Calculated properties

## cubic MgCo2O4 (space group Fd-3m, #227)
r2SCAN+U results
electron Fröhlich coupling constant: 1.00
conduction-band polaron binding energy: 81 meV
effective mass of the electron polaron: 1.3 m_0
dimensionless Fröhlich hole–phonon coupling constant: 2.58
effective longitudinal optical phonon frequency: 79 meV

## AgInSnSe4 (space group I-4)
r2SCAN+rVV10 and r2SCAN results
electron Fröhlich coupling constant: 0.337
conduction-band polaron binding energy: 7.2 meV
effective mass of the electron polaron: 0.14 m_0
dimensionless Fröhlich hole–phonon coupling constant: 0.713
binding energy E_pol of a hole polaron: 15 meV

## monoclinic Ca3Zr2SnN6 (space group C2/m, #12)
r²SCAN results
electron Fröhlich coupling constant: 1.07
conduction-band polaron binding energy: 77 meV
effective mass of the electron polaron: 0.54 m_0
dimensionless Fröhlich hole–phonon coupling constant: 1.35
binding energy E_pol of a hole polaron: 97 meV
hole polaron effective mass: 1.1 m_0

## sillenite Bi12SiO20
r²SCAN results
electron Fröhlich coupling constant: 2.89
conduction-band polaron binding energy: 134 meV
dimensionless Fröhlich hole–phonon coupling constant: 3.18
binding energy E_pol of a hole polaron: 148 meV
hole polaron effective mass: 3.0 m_0
effective longitudinal optical phonon frequency: 44 meV